Computed values

RbMgNiCl6 [#5] was studied in DFT-HSE06, where its max abs(m) in Ni atomic spheres equals 1.06 μB.